Calculated properties

## orthorhombic Rb₂KNaO₂ (rubidium potassium sodium oxide) [Ibam, No. 72]
PBE results
unit cell volume: 519.4 Å³
number of formula units Z: 4

## rhombohedral Bi₂GeSe₄ [R3m, No. 160]
LDA results
unit cell volume (hexagonal axes, Z = 3): 550.8 Å³

## rhombohedral BiAlO₃ (bismuth aluminum oxide) [R3̄c, No. 167]
PBEsol results
unit cell volume (hexagonal axes, Z = 6): 321.7 Å³

## C15 Laves phase TaV₂
PET-OMat-S (machine-learned potential) results
unit cell volume: 363.2 Å³
number of formula units Z: 8
volume per atom: 15.13 Å³

## tetragonal copper aluminum ditelluride [I4̄2d, No. 122]
SevenNet-l3i5 (machine-learned potential) results
unit cell volume (Z = 4): 447.6 Å³
volume per atom: 27.98 Å³

## triclinic Ce₆IrBr₁₀ (cerium iridium bromide) [P1̄, No. 2]
r2SCAN+U results
unit cell volume: 613.9 Å³
number of atoms in the cell: 17

## orthorhombic LaMnZr₂N₄ (lanthanum manganese zirconium nitride) [Cmcm, No. 63]
r2SCAN results
unit cell volume: 419.8 Å³
number of atoms in the cell: 32

## trigonal I₆MgNaSb [P312, No. 149]
r2SCAN results
unit cell volume (9 atoms): 353.9 Å³